DFT results

HSE06 predicts that CuBS2 [I-42d] has a bulk modulus calculated with the HSE06 hybrid functional of 117 GPa, a shear modulus (HSE06) of 66 GPa and a modulus of elasticity (HSE06) of 166 GPa.
HSE06 predicts that Cs₄UO₅ [I4/m] has a bulk modulus calculated with the HSE06 hybrid functional of 16 GPa, a shear modulus (HSE06) of 8 GPa and a modulus of elasticity (HSE06) of 21 GPa.
HSE06 gives NaBeN [Cmce] a bulk modulus calculated with the HSE06 hybrid functional of 80 GPa, a shear modulus (HSE06) of 36 GPa and a modulus of elasticity (HSE06) of 94 GPa.
HSE06 gives rock-salt CdS [Fm-3m] a bulk modulus calculated with the HSE06 hybrid functional of 81 GPa, a shear modulus (HSE06) of 38 GPa and a modulus of elasticity (HSE06) of 98 GPa. In the lab, CdS (P63mc) shows a bulk modulus of 59 GPa and a Young's modulus of 45 GPa. In the lab, CdS (hexagonal, P63mc) shows a shear modulus of 15 GPa (polycrystal, 293 K).